First-principles data

Task: estimate the r2SCAN result for Mg2Zn4Se3S2Te in P1.
Answer: cell volume V (12 atoms) 283.9 Å³

Q: What does SevenNet-l3i5 (machine-learned potential) give for LaPd5 in P6/mmm?
A: The unit-cell volume is 113.6 Å³, the number of formula units Z is 1 and the volume per atom is 18.93 Å³.

Q: What does r2SCAN give for RbBiCu$_2$F$_8$ in I422, no. 97?
A: The unit-cell volume is 358.6 Å³ and the number of atoms in the cell is 24.

Task: estimate the r2SCAN result for Ni$_2$CuSi$_4$ in R$\bar{3}$m, no. 166.
Answer: volume of the conventional unit cell (hexagonal axes) 276.8 Å³ and number of formula units Z 3

Task: estimate the r2SCAN result for aluminum niobate (AlNbO$_4$) in F$\bar{4}$3m, no. 216.
Answer: unit cell volume (Z = 4) 566.4 Å³

Task: estimate the r2SCAN result for potassium oxide (K$_2$O) in P4/nmm, no. 129.
Answer: unit cell volume 124.7 Å³, number of formula units Z 2 and volume per atom 20.78 Å³

Task: estimate the HSE06 result for ZnBe$_4$O$_5$ in P2$_1$, no. 4.
Answer: volume of the unit cell 153.0 Å³, number of formula units Z 2 and volume per atom 7.650 Å³

Task: estimate the PBE+D3(BJ) result for HfTiCl8 in P2.
Answer: unit cell volume (10 atoms) 263.9 Å³

Q: What does r2SCAN give for Ca$_2$MnGe$_2$ in I4$_1$/amd, no. 141?
A: The unit cell volume (40 atoms) is 908.8 Å³ and the volume per atom is 22.72 Å³.

Task: estimate the r2SCAN result for Ti$_2$ZrCN$_2$ in I4/mmm, no. 139.
Answer: cell volume V 129.5 Å³ and number of formula units Z 2

Q: What does r²SCAN+rVV10 give for Na$_3$MoO$_4$F in Pnma, no. 62?
A: The cell volume is 519.5 Å³, the number of atoms in the cell is 36 and the volume per atom is 14.43 Å³.

Q: What does r²SCAN+U give for MgAl$_4$V$_3$B$_4$O$_{16}$ in P2$_1$/m, no. 11?
A: The cell volume (56 atoms) is 501.8 Å³ and the volume per atom is 8.960 Å³.

Q: What does SG4 give for BaAg$_2$Pd in Cmcm, no. 63?
A: The unit cell volume is 381.0 Å³ and the number of atoms in the cell is 16.

Q: What does r2SCAN give for CuPt3O6 in Cmmm?
A: The volume of the unit cell is 223.6 Å³ and the number of formula units Z is 2.

Task: estimate the r2SCAN result for GdPt$_2$Ge$_2$ in C2/m, no. 12.
Answer: unit cell volume 373.0 Å³ and number of atoms in the cell 20

Q: What does PET-OMAD-S (machine-learned potential) give for ordered GaSe$_{0.75}$S$_{1.25}$ in P1, no. 1?
A: The unit cell volume is 269.4 Å³ and the number of atoms in the cell is 12.

Q: What does r2SCAN give for Ba$_2$PbO$_3$ in P$\bar{1}$, no. 2?
A: The cell volume V (12 atoms) is 269.0 Å³.

Q: What does PBEsol give for copper vanadium selenide (Cu$_3$VSe$_4$) in P$\bar{4}$3m, no. 215?
A: The unit cell volume (Z = 1) is 168.7 Å³.

Task: estimate the optB88-vdW result for SnPb4Si in P3m1.
Answer: unit cell volume 468.2 Å³, number of formula units Z 2 and volume per atom 39.02 Å³

Q: What does HSE06 give for InGa3PSb3 in Amm2?
A: The unit cell volume is 448.2 Å³ and the number of formula units Z is 2.

Task: estimate the PBEsol result for ordered W$_{0.75}$Mo$_{0.25}$O$_3$ in I4mm, no. 107.
Answer: cell volume V (32 atoms) 444.9 Å³

Task: estimate the PBEsol result for NbVO$_4$ in I4$_1$md, no. 109.
Answer: unit cell volume 258.6 Å³ and number of formula units Z 4

Task: estimate the r2SCAN result for Pb2MgWO6 in Fm-3m.
Answer: unit cell volume (40 atoms) 506.4 Å³

Task: estimate the r²SCAN+D3(BJ) result for NbMoSe$_4$ in Cm, no. 8.
Answer: cell volume (12 atoms) 251.8 Å³

Task: estimate the HSE06 result for ruthenium diselenide (RuSe$_2$) in P4$_2$/mnm, no. 136.
Answer: unit cell volume (Z = 2) 118.9 Å³

Q: What does PBEsol give for NbOS in Pmn21?
A: The conventional cell volume (Z = 2) is 92.41 Å³.

Q: What does r2SCAN give for Mg$_3$Au$_2$Zn in Cmmm, no. 65?
A: The unit-cell volume is 209.2 Å³ and the number of formula units Z is 2.

Task: estimate the PBEsol result for B2 ScAl.
Answer: cell volume 37.38 Å³ and number of atoms in the cell 2

Task: estimate the r2SCAN result for AgBS$_2$ in P2$_1$, no. 4.
Answer: conventional cell volume (8 atoms) 153.2 Å³

Q: What does r2SCAN give for Li$_7$Co$_8$C$_{32}$O$_{32}$I in R3m, no. 160?
A: The unit cell volume (hexagonal axes, Z = 3) is 4121 Å³.

Q: What does PBEsol give for Ir$_6$CoGa$_5$ in Immm, no. 71?
A: The unit-cell volume (24 atoms) is 324.1 Å³.

Q: What does r2SCAN give for Zr$_5$Si$_3$S in P6$_3$/mcm, no. 193?
A: The conventional cell volume (Z = 2) is 328.7 Å³.